Formula; Symmetry; Functional; Curie point temperature [K]; T_MF [K]; Weiss constant θ [K]; Width of the magnon spectrum [meV]
CrO9Sr3V2; P-3m1, #164; r2SCAN; 196; 259; -64; 498
Sr5BiNi2O10; I4/mmm; r2SCAN; 440; 708; 708; 1540